CsCaCO3F in P-6m2
functional: SevenNet-l3i5 (machine-learned potential)
C44: 18.06 GPa
ν_VRH: 0.327
aggregate compressional wave velocity VP: 4.602 km s⁻¹
S-wave velocity of the polycrystalline material: 2.335 km s⁻¹
Debye temperature from elastic wave velocities: 304.8 K